Calculated properties

r²SCAN run on Mg2Ti5N7 (C2/m) finished: smallest principal plasma frequency ħω_p = 2.94 eV, ω_p,mid/ω_p,max (principal values) = 0.93, fraction of incident solar radiation absorbed by a flat surface = 52 %, T_vis (daylight, 10 nm thick film) = 69 %, plasmonic quality factor −ε_1/ε_2 at 633 nm = 0.00, reflectance R at λ = 633 nm = 20 %
r²SCAN run on Sr2TiWN4 (P4mm) finished: smallest principal plasma frequency ħω_p = 1.58 eV, ω_p,mid/ω_p,max (principal values) = 1, fraction of incident solar radiation absorbed by a flat surface = 57 %, T_vis (daylight, 10 nm thick film) = 78 %, plasmonic quality factor −ε_1/ε_2 at 633 nm = 0.00, reflectance R at λ = 633 nm = 35 %